Computed values

According to r2SCAN+U, hexagonal FeInO<sub>3</sub> (calculated at 300 K) has a frequency below which heat is carried in 100 nm grains (50%) of 133 cm-1 and a frequency below which heat is carried in 100 nm grains (90%) of 275 cm-1.
According to r²SCAN, La<sub>2</sub>Ni<sub>7</sub>P<sub>4</sub> (Pmn2<sub>1</sub>) has an electrons per atom (filled shells, La 5d) of 2.4, a band centre from the Fermi level (filled shells, La 5d) of -3.07 eV, an electrons per atom (filled shells, La 4f) of 0.2, a band centre from the Fermi level (filled shells, La 4f) of -2.12 eV, an electrons per atom (filled shells, Ni 3d) of 8.9 and a band centre from the Fermi level (filled shells, Ni 3d) of -2.24 eV.
According to r2SCAN+rVV10, MnTiSe<sub>4</sub> (C2/m) has a magnetisation of 0.27 T and a spin polarisation at Fermi level of 67 %.
According to r2SCAN+rVV10, Zn<sub>2</sub>TaN<sub>3</sub> (Cmc2<sub>1</sub>) has a volume of 12.5 Å³/atom.
At the r2SCAN+rVV10 level, Sr<sub>2</sub>CaInO (P4/mmm) shows an elastic constant (C11) of 72.7 GPa, an elastic constant (C12) of 25.3 GPa, an elastic constant (C13) of 35.3 GPa, an elastic constant (C33) of 91.4 GPa, an elastic constant (C44) of 45.8 GPa and an elastic constant (C66) of 32.2 GPa.
According to r2SCAN with HSE06 band edges, a Nb<sub>4</sub>N<sub>5</sub>/O-terminated diamond (001) stack (remark: this method failed its lab check) has an electron barrier of 4.16 eV and a hole barrier of 1.14 eV.
According to HSE06, Cd2HgS2Te (Cm) has a calculated band gap of 0.90 eV.
At the phonons alone in r2SCAN, at 300 K level, AgCd7 (P-6m2) (spin-orbit: if heavy) shows a phonon-limited resistivity at 300 K in r2SCAN, with any correction for spin-orbit coupling of 8.02 μΩ cm and a mean free path of electrons at 300 K in r2SCAN, with any correction for spin-orbit coupling of 15.8 nm.
According to r2SCAN+rVV10 with HSE06 band edges, F-43m AlSb(100) on I4/mmm Sr2TiO4(001) has a valence offset (film less substrate) of 3.20 eV and a conduction offset (film less substrate) of 1.22 eV.
According to r²SCAN, Ba(O<sub>2</sub>)<sub>2</sub> (P2<sub>1</sub>/c) has a net moment of 0.40 μB/atom.
According to r²SCAN, RhSn (P-62m) has a shear modulus of 71 GPa and a Young's modulus of 184 GPa.
At the r²SCAN level, CaIrInSn (Cmc2<sub>1</sub>) shows a shear modulus of 39.8 GPa, a Young's modulus of 103 GPa, a Poisson ratio of 0.29, a density of 8.67 g/cm³, a hydrostatic bulk modulus of 80.2 GPa and a universal anisotropy index of 0.75.
According to r²SCAN, CaNiAl<sub>3</sub> (I4mm) has an absorption of a small sphere in water (400 to 700 nm) of 19 μm²/μm³ and an absorption of a small sphere in water (700 to 1350 nm) of 4.8 μm²/μm³.
According to r2SCAN+rVV10 shifted to the HSE06 gap, CsCuBr<sub>2</sub>Cl (I4/mmm) has a refractive index at 589 nm (across c) of 0.56 and a refractive index at 589 nm (along c) of 2.09.
At the r2SCAN shifted to the HSE06 gap level, Ba2TiSnO6 (Fm-3m) shows a refractive index at long wavelengths of 2.11, an electronic permittivity of 4.47, a refractive index at 589 nm of 2.17, a Abbe number of 27, an onset of direct absorption at 1 per μm of 4.59 eV and a calculated onset above band gap of 0.11 eV.
According to r²SCAN, the (11-23) surface of Fe6Zn (R-3m) has a surface energy of 2.39 J/m2.